Computed values

We ran DD-RSH-CAM on ordered Sc<sub>0.5</sub>Al<sub>0.5</sub>N in #160 (+3% biaxial strain parallel to (0001), zero out-of-plane strain) and found that its theoretical min. direct gap is 4.541 eV.

We ran HSE06 hybrid DFT on KRhSe<sub>2</sub> in #166 and found that its theoretical min. direct gap is 1.954 eV.

We ran RS-DDH on Hf2ZrGeO8 in C222 and found that its theoretical min. direct gap is 6.432 eV.

When monoclinic HfMo<sub>2</sub>O<sub>8</sub> in #15 is calculated with HSE06 hybrid DFT, the theoretical min. direct gap is 4.448 eV.

We ran SG4 on Cs<sub>2</sub>TiSe<sub>3</sub> in #63 ((010) plane strained biaxially by -2%) and found that its theoretical min. direct gap is 0.556 eV.

When unstrained InN (wurtzite, P63mc) is measured, the band gap is 0.7 eV (298 K, approximate). We ran DFT (PBEsol) on B1 InN (fixed HfN cell) and found that its theoretical min. direct gap is 1.915 eV.

In experiments on CaTiO3 (orthorhombic perovskite, Pnma), the smallest direct gap is 3.5 eV (Gamma-Gamma, approximate). When tetragonal CaTiO<sub>3</sub> perovskite is calculated with WC, the theoretical min. direct gap is 2.289 eV.

We ran DD-RSH-CAM on Sr<sub>2</sub>SeI<sub>2</sub> in #166 (fixed Sr<sub>2</sub>TeI<sub>2</sub> cell) and found that its theoretical min. direct gap is 5.230 eV.

We ran DD-RSH-CAM on AlBN<sub>2</sub> in #160 (under 20 GPa pressure) and found that its theoretical min. direct gap is 6.127 eV.

When Cs<sub>3</sub>RbPd<sub>2</sub>Te<sub>4</sub> in #5 (under 1 GPa pressure) is calculated with revPBE0, the theoretical min. direct gap is 2.224 eV.

When Cd<sub>4</sub>ZnSe<sub>2</sub>Te<sub>3</sub> in #160 is calculated with vdW-DF, the theoretical min. direct gap is 0.171 eV.

When C<sub>18</sub>H<sub>14</sub>O<sub>2</sub>Se<sub>2</sub> in #2 (fixed C<sub>18</sub>H<sub>14</sub>O<sub>2</sub>S<sub>2</sub> cell) is calculated with GW (G0W0 from r2SCAN), the theoretical min. direct gap is 2.315 eV.

When GaAl2Bi3 in Pmn21 (on the lattice of GaAl2Sb3) is calculated with B1WC, the theoretical min. direct gap is 0.454 eV.

When ordered Mo<sub>0.75</sub>W<sub>0.25</sub>O<sub>3</sub> in #1 (+3% biaxial strain parallel to (001), zero out-of-plane strain) is calculated with DFT (PBEsol), the theoretical min. direct gap is 1.324 eV.

We ran HSE06 hybrid DFT on RbYTe<sub>2</sub> in #194 and found that its theoretical min. direct gap is 2.922 eV.

When Ga2S2Te in I41md is calculated with r2SCAN0, the theoretical min. direct gap is 4.142 eV.